Simulation summary

TiAgAl5 [P4/mmm] was studied in EAM (force field), where its elastic stiffness coefficient c44 equals 33.65 GPa, its ν_VRH equals 0.362, its aggregate compressional wave velocity VP equals 5.676 km s⁻¹, its transverse elastic wave velocity in the polycrystal equals 2.638 km s⁻¹ and its θD^el equals 334.5 K.
Within SevenNet-l3i5 (machine-learned potential), CsAcTe2 [P63/mmc, hexagonal] is found to have an elastic stiffness coefficient c44 of 8.54 GPa, a ν_VRH of 0.327, an aggregate compressional wave velocity VP of 2.343 km s⁻¹, a transverse elastic wave velocity in the polycrystal of 1.188 km s⁻¹ and a θD^el of 110.0 K.
Within PET-OMat-S (machine-learned potential), BaCa2Zn2Ga2 [R-3m, rhombohedral] is found to have an elastic stiffness coefficient c44 of 16.57 GPa, a ν_VRH of 0.265, an aggregate compressional wave velocity VP of 3.584 km s⁻¹, a transverse elastic wave velocity in the polycrystal of 2.027 km s⁻¹ and a θD^el of 222.6 K.
Within PET-OMat-S (machine-learned potential), Zr3PtAl3Si2 [P-62m, hexagonal] is found to have an elastic stiffness coefficient c44 of 82.13 GPa, a ν_VRH of 0.333, an aggregate compressional wave velocity VP of 5.604 km s⁻¹, a transverse elastic wave velocity in the polycrystal of 2.804 km s⁻¹ and a θD^el of 362.7 K.
AuAgCl6 [P312] was studied in PBEsol, where its elastic stiffness coefficient c44 equals 9.60 GPa, its ν_VRH equals 0.354, its aggregate compressional wave velocity VP equals 3.176 km s⁻¹, its transverse elastic wave velocity in the polycrystal equals 1.510 km s⁻¹ and its θD^el equals 178.5 K.
NaCuSe [P63/mmc] was studied in PET-OMat-S (machine-learned potential), where its elastic stiffness coefficient c44 equals 10.94 GPa, its ν_VRH equals 0.277, its aggregate compressional wave velocity VP equals 3.780 km s⁻¹, its transverse elastic wave velocity in the polycrystal equals 2.099 km s⁻¹ and its θD^el equals 254.2 K.
Measurements on Na (Im-3m) find a C44 of 4.2 GPa (bcc). Within BEEF-vdW, body-centered cubic Na (remark: from a calculation that gave no moduli) is found to have an elastic stiffness coefficient c44 of 5.3 GPa and an elastic stiffness coefficient c66 of 5.3 GPa.
CoNi3Cu2 [P3m1] was studied in MACE-MPA-0 (machine-learned potential), where its elastic stiffness coefficient c44 equals 67.68 GPa, its ν_VRH equals 0.303, its aggregate compressional wave velocity VP equals 5.745 km s⁻¹, its transverse elastic wave velocity in the polycrystal equals 3.053 km s⁻¹ and its θD^el equals 453.0 K.
Within MACE-MPA-0 (machine-learned potential), HfTiBS [R3m] is found to have an elastic stiffness coefficient c44 of 88.72 GPa, a ν_VRH of 0.247, an aggregate compressional wave velocity VP of 5.884 km s⁻¹, a transverse elastic wave velocity in the polycrystal of 3.409 km s⁻¹ and a θD^el of 460.0 K.
Within r²SCAN, Hf2RePt [P4/mmm, tetragonal] (remark: doubtful: differences from other cells or methods may come from unequal k-meshes, smearings or other settings) is found to have an elastic stiffness coefficient c44 of 80.88 GPa.
Within PBEsol, Rb2KNF6 [Fm-3m, cubic] is found to have an elastic stiffness coefficient c44 of 10.78 GPa, a ν_VRH of 0.315, an aggregate compressional wave velocity VP of 4.263 km s⁻¹, a transverse elastic wave velocity in the polycrystal of 2.218 km s⁻¹ and a θD^el of 294.8 K.
YTaAs [I4/mmm] was studied in HSE06, where its elastic stiffness coefficient c44 equals 80.00 GPa and its ν_VRH equals 0.260.
GaB2P2Sb [P3m1, trigonal] was studied in SevenNet-l3i5 (machine-learned potential), where its elastic stiffness coefficient c44 equals 54.45 GPa, its ν_VRH equals 0.242, its hardness (Vickers, empirical estimate) equals 8.302 GPa, its aggregate compressional wave velocity VP equals 5.902 km s⁻¹, its transverse elastic wave velocity in the polycrystal equals 3.442 km s⁻¹ and its θD^el equals 447.4 K.
Within r²SCAN, NaCrSi2O6 [C2/c, monoclinic] is found to have an elastic stiffness coefficient c44 of 75.4 GPa and an elastic stiffness coefficient c66 of 102 GPa.
Within MACE-MPA-0 (machine-learned potential), PdNi7 [P-6m2, hexagonal] is found to have an elastic stiffness coefficient c44 of 63.64 GPa, a ν_VRH of 0.325, an aggregate compressional wave velocity VP of 5.664 km s⁻¹, a transverse elastic wave velocity in the polycrystal of 2.886 km s⁻¹ and a θD^el of 426.0 K.
Ru4IrNi [P3m1, trigonal] was studied in PET-OMat-S (machine-learned potential), where its elastic stiffness coefficient c44 equals 116.9 GPa, its ν_VRH equals 0.282, its aggregate compressional wave velocity VP equals 5.935 km s⁻¹, its transverse elastic wave velocity in the polycrystal equals 3.270 km s⁻¹ and its θD^el equals 455.6 K.
Within PET-OMat-S (machine-learned potential), Rh3NiGa2 [P-3m1, trigonal] is found to have an elastic stiffness coefficient c44 of 70.18 GPa, a ν_VRH of 0.326, an aggregate compressional wave velocity VP of 5.357 km s⁻¹, a transverse elastic wave velocity in the polycrystal of 2.721 km s⁻¹ and a θD^el of 381.1 K.
Within PBEsol, MgTiRhTl [F-43m] is found to have an elastic stiffness coefficient c44 of 46.40 GPa and a ν_VRH of 0.428.
Within PBEsol, In5N2P3 [R3m] is found to have an elastic stiffness coefficient c44 of 29.00 GPa, a ν_VRH of 0.323, a hardness (Vickers, empirical estimate) of 4.873 GPa, an aggregate compressional wave velocity VP of 4.752 km s⁻¹, a transverse elastic wave velocity in the polycrystal of 2.431 km s⁻¹ and a θD^el of 293.3 K.
Within PET-MAD-S 1.6 (machine-learned potential), FrKI2 [R-3m, rhombohedral] is found to have an elastic stiffness coefficient c44 of 8.36 GPa, a ν_VRH of 0.290, an aggregate compressional wave velocity VP of 1.974 km s⁻¹, a transverse elastic wave velocity in the polycrystal of 1.074 km s⁻¹ and a θD^el of 94.59 K.
Sr4CaZn [P4/mmm, tetragonal] was studied in PET-MAD-S 1.6 (machine-learned potential), where its elastic stiffness coefficient c44 equals 12.75 GPa, its ν_VRH equals 0.188, its aggregate compressional wave velocity VP equals 3.190 km s⁻¹, its transverse elastic wave velocity in the polycrystal equals 1.977 km s⁻¹ and its θD^el equals 183.3 K.
Be2CdZnO4 [P3m1] was studied in MACE-MPA-0 (machine-learned potential), where its elastic stiffness coefficient c44 equals 31.29 GPa, its ν_VRH equals 0.356, its aggregate compressional wave velocity VP equals 6.160 km s⁻¹, its transverse elastic wave velocity in the polycrystal equals 2.911 km s⁻¹ and its θD^el equals 445.2 K.
Within PET-OMat-S (machine-learned potential), ScIn2AlN4 [R-3m, rhombohedral] is found to have an elastic stiffness coefficient c44 of 90.54 GPa, a ν_VRH of 0.260, an aggregate compressional wave velocity VP of 6.983 km s⁻¹, a transverse elastic wave velocity in the polycrystal of 3.979 km s⁻¹ and a θD^el of 583.1 K.
Within MACE-MPA-0+D3(BJ) (machine-learned potential), InAl3Se4 [P63mc, hexagonal] is found to have an elastic stiffness coefficient c44 of 12.90 GPa and a ν_VRH of 0.272.